First-principles data

| Compound | Symmetry | Theory | Result |
|---|---|---|---|
| rhombohedral Al2Ga2N7Sc3 | R3m | r2SCAN meta-GGA | unit cell volume (hexagonal axes, 42 atoms) 418.4 Å³ |
| monoclinic BiSSbTe2 | Cm | PET-OMAD-S (machine-learned potential) | unit cell volume (20 atoms) 597.4 Å³; volume per atom 29.87 Å³ |
| monoclinic AgNb2TaW4 | C2/m | r2SCAN+SOC | cell volume 267.7 Å³; number of atoms in the cell 16 |
| ZrTaC2 | R-3m | GGA-PBEsol | cell volume (hexagonal axes, Z = 3) 141.2 Å³ |
| rhombohedral AsGaGe2Te6 | R3 | r2SCAN+rVV10 | unit cell volume (hexagonal axes, 30 atoms) 888.3 Å³ |
| hexagonal NiP2W | P63/mmc | r2SCAN meta-GGA | conventional cell volume 107.4 Å³; number of formula units Z 2 |
| orthorhombic Co4Ge4Hf3 | Immm | r2SCAN meta-GGA | unit cell volume (Z = 2) 317.4 Å³ |
| AlB3Sb2As2 | Pm | MACE-MPA-0 (machine-learned potential) | volume of the unit cell (16 atoms) 296.4 Å³; volume per atom 18.53 Å³ |
| tetragonal Rh8V | I4/mmm | GFN1-xTB (tight binding) | unit cell volume 241.6 Å³; number of formula units Z 2 |
| C3H2N2Cl4 | Cm | r2SCAN+D4 | volume of the conventional unit cell 389.4 Å³; number of formula units Z 2 |
| B4 MgS | - | PBEsol+D3 | unit cell volume 90.47 Å³; number of formula units Z 2 |
| monoclinic As3P2SbSc6 | C2/m | r2SCAN meta-GGA | cell volume V 497.5 Å³; number of atoms in the cell 24; volume per atom 20.73 Å³ |
| orthorhombic Hf2NTi2 | Cmmm | PET-OMAD-S (machine-learned potential) | cell volume (10 atoms) 160.6 Å³; volume per atom 16.06 Å³ |
| tetragonal As4BGaIn2 | I-4 | HSE06 hybrid DFT | volume of the unit cell 360.0 Å³; number of atoms in the cell 16 |
| orthorhombic B2C2Mg | Pnnm | PET-OMAD-S (machine-learned potential) | volume of the unit cell 91.81 Å³; number of formula units Z 2 |
| monoclinic Al2Ge3N8Zn3 | Pm | MACE-MPA-0 (machine-learned potential) | volume of the unit cell (Z = 1) 196.6 Å³ |
| monoclinic Ge4Ni3Pt | Pm | GGA-PBE | volume of the conventional unit cell 116.3 Å³; number of atoms in the cell 8 |
| La3Au3SbAs2H3 | R3 | DFT-LDA | conventional cell volume (hexagonal axes) 661.8 Å³; number of atoms in the cell 36; volume per atom 18.38 Å³ |
| CaF2-type NiSi2 | - | GGA-PBE | cell volume 161.5 Å³; number of atoms in the cell 12 |
| Hf3Zr3PtLi | R3 | optPBE-vdW | cell volume (hexagonal axes) 494.6 Å³; number of atoms in the cell 24 |
| rhombohedral ClCsFe2O3 | R3m | GGA-PBE | cell volume (hexagonal axes) 536.8 Å³; number of formula units Z 3 |
| monoclinic CoNi3Pd2Pt2 | C2/m | EAM (force field) | unit cell volume (Z = 2) 204.9 Å³; volume per atom 12.80 Å³ |
| monoclinic AuGaMg3 | C2/m | r2SCAN meta-GGA | cell volume V (20 atoms) 393.2 Å³ |
| Sr2RhO4 | I4/mmm | GGA-PBE | unit cell volume 196.5 Å³; number of formula units Z 2 |
| MgCd4Se2Te3 | I-4m2 | HISS | unit-cell volume 631.8 Å³; number of formula units Z 2; volume per atom 31.59 Å³ |
| triclinic C10H18Br2N4S2Sn | P-1 | MACE-MPA-0+D3(BJ) (machine-learned potential) | volume of the unit cell 444.6 Å³; number of atoms in the cell 37 |
| monoclinic CuMn3NaSe4 | Cm | r2SCAN meta-GGA | unit cell volume (18 atoms) 435.4 Å³ |
| cubic InNY3 | Pm-3m | HSE06 hybrid DFT | cell volume 110.7 Å³; number of formula units Z 1; volume per atom 22.14 Å³ |
| monoclinic OsSSb | P21/c | PET-OMAD-S (machine-learned potential) | cell volume 219.9 Å³; number of formula units Z 4 |
| Cs2CaI2Cl2 | I4/mmm | r2SCAN meta-GGA | cell volume V (Z = 2) 657.7 Å³ |
| tetragonal Cu3Zr5 | P4/mmm | GGA-PBEsol | unit cell volume (Z = 1) 145.8 Å³; volume per atom 18.23 Å³ |
| orthorhombic BaGe2NiZn | F222 | HSE06 hybrid DFT | unit cell volume 405.4 Å³; number of atoms in the cell 20 |